First-principles data

* trigonal MoBr6 (space group P-31m), under 3 GPa pressure: DFT (LDA) lowest zone-center optical phonon frequency (negative if imaginary) 59.84 1/cm
* SiC (space group I212121), +0.5% biaxial strain in the (001) plane: DFT (r2SCAN) lowest zone-center optical phonon frequency (negative if imaginary) 250.4 1/cm
* tetragonal BeCu2SnTe4 (space group I-4): MACE-MPA-0 (machine-learned potential) lowest zone-center optical phonon frequency (negative if imaginary) 59.61 1/cm
* Rb2Ca2SbBi (space group P4mm): DFT (r2SCAN) lowest zone-center optical phonon frequency (negative if imaginary) 44.68 1/cm, average high-frequency dielectric constant 5.735, zero-frequency electronic refractive index (directional average) 2.395
* tetragonal MgHgTe2 (space group P-4m2), +1% (001) biaxial strain, out-of-plane dimension fixed: DFT (r2SCAN) lowest zone-center optical phonon frequency (negative if imaginary) 33.00 1/cm
* trigonal GaSc3N3As (space group P3m1): hybrid DFT (HSE06) lowest zone-center optical phonon frequency (negative if imaginary) 40.16 1/cm
* orthorhombic VWIrCu (space group Pmmm): hybrid DFT (HSE06) lowest zone-center optical phonon frequency (negative if imaginary) 115.8 1/cm
* trigonal In3N2As (space group P3m1): MACE-MPA-0 (machine-learned potential) lowest zone-center optical phonon frequency (negative if imaginary) 23.25 1/cm